r2SCAN gives CuNi₂O₃ in C2/m, no. 12 a volume of the conventional unit cell of 222.0 Å³ and a number of formula units Z of 4.

vdW-DF3-opt2 gives GeGaSbSe in P3m1, no. 156 a unit cell volume of 108.1 Å³ and a number of atoms in the cell of 4.

rSCAN gives MgHfIrTl in F4̄3m, no. 216 a unit cell volume (16 atoms) of 288.4 Å³ and a volume per atom of 18.03 Å³.

PBEsol predicts that TlPbBr3 in Pm-3m has a unit cell volume (5 atoms) of 197.4 Å³.

r2SCAN gives Li₂GdScF₈ in I4̄, no. 82 a cell volume of 272.6 Å³, a number of atoms in the cell of 24 and a volume per atom of 11.36 Å³.

r2SCAN gives LiNi₂(PO₄)₂ in Amm2, no. 38 a cell volume V of 255.3 Å³ and a number of atoms in the cell of 26.

BEEF-vdW predicts that TiZrSnS₆ in R3, no. 146 has a cell volume (hexagonal axes, Z = 3) of 648.7 Å³ and a volume per atom of 24.03 Å³.

r2SCAN predicts that TiNbN2 in P63/mmc has a unit-cell volume (Z = 2) of 80.72 Å³.

r2SCAN predicts that HfZr₄C₄ in P4₁, no. 76 has a unit cell volume of 1041 Å³ and a number of formula units Z of 8.

PBE predicts that AuSn₃ in Pm3̄m, no. 221 has a unit cell volume (Z = 1) of 100.0 Å³ and a volume per atom of 25.01 Å³.

PET-OMAD-S (machine-learned potential) predicts that ordered Al₀.₅Sc₀.₂₅In₀.₂₅N in R3m, no. 160 has a cell volume (hexagonal axes, 24 atoms) of 241.9 Å³ and a volume per atom of 10.08 Å³.

SevenNet-0 (machine-learned potential) predicts that L12 TaCo₃ has a unit cell volume of 48.27 Å³, a number of atoms in the cell of 4 and a volume per atom of 12.07 Å³.